Calculated properties

## Chevrel phase Mo6LiS8
r2SCAN meta-GGA results
resistivity × MFP, worst axis: 37.5 ×10⁻¹⁶ Ω m²

## HfCo2RuB (P4/mmm)
r2SCAN meta-GGA results
resistivity × MFP, worst axis: 30.9 ×10⁻¹⁶ Ω m²